{"compound": "HgAt", "space_group": "F4̄3m", "method": "LAK", "unit cell volume (8 atoms) [Å³]": 417.5, "volume per atom [Å³]": 52.19}